Simulation summary

| compound | symmetry | system | theory | remark | result |
|---|---|---|---|---|---|
| ordered Cu₂CdSn₀.₅Si₀.₅SSe₃ | Cm | +3% [001] uniaxial strain, lateral dimensions fixed | HSE06 hybrid DFT | - | average nearest-neighbor distance 2.379 angstrom; minimum first-shell distance around Sn 2.437 angstrom; maximum first-shell Sn–neighbour separation r_max 2.553 angstrom |
| a-Al₀.₅₆Si₀.₃La₀.₁₄O₁.₆₅ | - | - | r²SCAN+rVV10 | a learned potential made the glass | optical relative permittivity ε_opt 2.88; static relative permittivity 9.64 |
| Ti₂ZnN MAX phase | - | - | r2SCAN meta-GGA | - | a 3.008 angstrom; lattice parameter c 13.33 angstrom; ρ 5.568 g/cc; average nearest-neighbor distance 2.255 angstrom; mean bond length at the Zn site for 12-fold coordination 2.907 angstrom |
| Ni₂GeSe₄ | Pnma | - | r2SCAN meta-GGA | - | convex hull distance ΔE_hull 15 meV per atom; cohesive energy (E_coh) 3.66 eV per atom; ρ 5.90 g/cc |
| zirconium nitride iodide/tungsten diselenide van der Waals heterostructure | - | - | r²SCAN+rVV10 with HSE06 band edges | this method failed a lab check: barrier for holes | valence band offset Ev(WSe₂) − Ev(ZrNI) 0.154 eV |
| HfZrO4 | Pc | Al on Zr's site next to La on Zr's site, an ordered alloy | r2SCAN meta-GGA | the host may rearrange around Al_Zr–La_Zr(0) | (0/2-) charge transition level above the VBM 0.76 eV |
| CsNa5Sb2 | Immm | - | r²SCAN+rVV10 | - | ⟨q_Bader⟩(Cs) 0.71 e; ⟨q_Bader⟩(Na) 0.76 e; ⟨q_Bader⟩(Sb) -2.25 e |
| SrSbTe₂F | P4/nmm | - | r²SCAN+rVV10 | - | electric field gradient (EFG) Vzz at strontium nuclei 3.75 ×10²¹ V/m²; ηQ(Sr) 0.00; Sr quadrupolar coupling magnitude 27.7 MHz; highest NQR transition frequency for Sr 4.61 MHz |
| BaCa₂Ti₂H₁₄ | I4/mmm | - | r²SCAN + SOC | - | intrinsic Seebeck coefficient along the a axis at 900 K 306 μV K⁻¹; undoped c-axis Seebeck coefficient at 900 K -1111 μV K⁻¹ |
| InClBr₂ | P1 | Se dopant on a Cl site (SeCl) (site 2 of 2), site fraction 1/8 | rVV10 | - | total magnetization of the cell 1 μ_B; largest single-site spin moment (m_max) 0.623 μ_B |
| Pb3TaZr2O9 | P-3m1 | on the lattice of Pb3TaTi2O9 | MVS | - | electronic DOS in a window of about ±0.4 eV centered on the Fermi energy 0.273 states/eV per atom |
| Cs2Y2Bi2S | I4/mmm | - | r²SCAN+rVV10 | - | electric field gradient (EFG) Vzz at bismuth nuclei -10.9 ×10²¹ V/m²; ηQ(Bi) 0.00; Bi quadrupolar coupling magnitude 112 MHz; highest NQR transition frequency for Bi 18.6 MHz; electric field gradient (EFG) Vzz at sulfur nuclei 0.28 ×10²¹ V/m²; ηQ(S) 0.00 |